Calculations on the (10-1) facet of monoclinic C5H10CuO6 [P21] (top layer H (out of H3O4), then H2O4 (out of H3O4) and H) with r2SCAN+rVV10 yield a moment within spheres of topmost atoms (Cu) of 0.65 μB.
With r2SCAN, we obtain for tetragonal ordered Pt3In0.75Al0.25 [P4/mmm] an interband ε2 (3 eV) of 14 and an interband ε2 (5 eV) of 7.1.
With HSE06 with spin–orbit coupling, we obtain for n-type conduction in monoclinic barium hexathiohypodiphosphate [P21/c] a Seebeck coefficient at 600 K (doping 1e+18 per cm³) of -718 μV/K, a Seebeck coefficient at 600 K (doping 1e+19 per cm³) of -520 μV/K, a Seebeck coefficient at 600 K (doping 1e+20 per cm³) of -321 μV/K and a Seebeck coefficient at 600 K (doping 1e+21 per cm³) of -126 μV/K.
With r2SCAN+rVV10, we obtain for orthorhombic C4H4O6Pb [P212121] an elastic constant (C44) of 21.1 GPa, an elastic constant (C55) of 19.4 GPa and an elastic constant (C66) of 38.3 GPa.
With r2SCAN, we obtain for tetragonal Sc5Zn2Sb [I4/mcm] an interband ε2 (3 eV) of 8.0 and an interband ε2 (5 eV) of 7.4.
Calculations on Zr2AgC [Cmcm] with r2SCAN yield a states at the Fermi level of 0.66 per eV per atom.
Calculations on cubic SrAg3Mn4O12 [Im-3] with HSE06 yield a sizes of the largest moments within atomic spheres (Mn) of 3.31 μB and a sizes of the largest moments within atomic spheres (Ag) of 0.14 μB.
With r2SCAN, we obtain for orthorhombic CaLaRhPt [Amm2] (remark: metallic, and in good metals electrons carry most of the heat) a bulk over shear modulus of 2.84, a longitudinal sound speed of 3.62 km/s, a transverse sound speed of 1.77 km/s, a mean sound speed of 1.99 km/s, a Debye temperature of 207 K and a minimum lattice thermal conductivity of 0.49 W/(m K).
Calculations on tetragonal TiPt5Zn2 [I4/mmm] with r2SCAN yield a formation energy of -0.75 eV per atom.
Calculations on F-43m AlAs(110) on R-3 MnTiO3(01-12) with r2SCAN+rVV10 with HSE06 band edges yield a valence offset (film less substrate) of 1.71 eV and a conduction offset (film less substrate) of 0.34 eV.
Calculations on Ag-site Pr in tetragonal AgInGeTe4 [I-4] with r2SCAN+rVV10 with HSE06 band edges (remark: further charges may be stable) yield a zero phonon line (hole capture at charge +1) of 0.74 eV, a relaxation energy (hole capture at charge +1) of 0.32 eV, a mean phonon energy (hole capture at charge +1) of 11 meV, a lower bound on the Huang Rhys factor (hole capture at charge +1) of 30.7, a classical barrier to nonradiative capture (hole capture at charge +1) of 0.14 eV and an emission peak if radiative (hole capture at charge +1) of 0.42 eV.
Calculations on SrCuScSe3 [P21/m] with HSE06 with spin–orbit coupling yield a undoped Seebeck coefficient (best conducting, 600 K) of -28 μV/K, a undoped Seebeck coefficient (best conducting, 900 K) of -45 μV/K, a undoped Seebeck coefficient (second, 600 K) of -948 μV/K, a undoped Seebeck coefficient (second, 900 K) of -695 μV/K, a undoped Seebeck coefficient (third, 600 K) of 976 μV/K and a undoped Seebeck coefficient (third, 900 K) of 759 μV/K.